Formula & Symmetry & Case & lab value & Functional & Remark & Result \\
\hline
TiSnO$_4$ & Cmmm, #65 & - & - & DD-RSH-CAM & - & calculated lowest direct bandgap 4.622 eV \\
a-Ta$_{0.85}$Al$_{0.15}$O$_{2.35}$ & - & - & - & r2SCAN+rVV10 & a learned potential made the glass & harmonic heat capacity at 100 K 0.132 J g⁻¹ K⁻¹; harmonic heat capacity at 150 K 0.195 J g⁻¹ K⁻¹; harmonic heat capacity at 200 K 0.244 J g⁻¹ K⁻¹; harmonic heat capacity at 250 K 0.282 J g⁻¹ K⁻¹; harmonic heat capacity at 300 K 0.310 J g⁻¹ K⁻¹; harmonic heat capacity at 400 K 0.349 J g⁻¹ K⁻¹ \\
CaMg3Si4O12 & C2 & at 600 K & - & r2SCAN & - & median mean free path of heat-carrying phonons 7.5 nm; median group velocity of heat-carrying phonons 4.1 km s⁻¹; median heat-carrier lifetime 2.0 ps \\
Na$_2$CuAs & Cmcm, #63 & +2% uniaxial strain along [001] & - & HSE06 & - & maximum distance from As to its first-shell neighbors 2.338 Å; mean strain normal to the load axis -0.508 % \\
Eu$_2$AlH$_7$ & C2/c, #15 & - & - & r2SCAN & - & zz component of the Al electric-field-gradient tensor in its principal axis system 0.89 ×10²¹ V/m²; EFG asymmetry parameter η at the Al site 0.47; Al NQCC (absolute value) 3.15 MHz; highest Al NQR frequency 0.909 MHz \\
Na$_3$Ba$_2$UO$_6$ & C2/m, #12 & - & - & r2SCAN+U shifted to the HSE06 gap & - & direct absorption edge (α = 1 μm⁻¹) 3.91 eV; calculated absorption onset relative to the band gap 0.45 eV; direct absorption edge (α = 10 μm⁻¹) 5.51 eV; α at 589 nm (direct transitions only) 0.00 per μm; photovoltaic efficiency limit of a 0.5 μm film from direct optical transitions 0.2 % \\
MoAg$_4$ & I4/mmm, #139 & on the lattice of MoPt4 & - & r2SCAN+SOC & doubtful & N(E) within ~0.2 eV of E$_F$ 0.379 states/eV per atom \\
tungsten disulphide (WS$_2$) & P$\bar{6}$m2, #187 & - & - & r2SCAN and r2SCAN+rVV10 & signs depend on the cell's orientation & linear EO (Pockels) coefficient r$_{22}$ -0.17 pm/V \\
ilmenite magnesium metastannate & - & - & - & r2SCAN & - & minimum Sn–O interatomic distance 2.03 Å; minimum Mg–O interatomic distance 2.06 Å \\
tin(II) selenide (SnSe) & Fmm2, #42 & - & SnSe (Pnma): formation enthalpy -21.7 kcal/mol (298 K, hot-zone calorimetry) & r2SCAN+rVV10 & - & ΔE$_f$ -0.4 eV/atom \\
Hf4Ni4BiSb3 & Fmm2 & - & - & N12 & doubtful: it includes the strain energy of another functional's geometry & ΔE$_f$ -0.5 eV/atom \\
BeCu$_2$SiS$_4$ & I$\bar{4}$2m, #121 & - & - & HSE06 & - & mean atomic volume 17 Å^3/atom \\